Calculated properties

intermetallic TaRu (space group P4/nmm) was studied in AM05, where its unit cell volume (Z = 2) equals 62.48 Å³.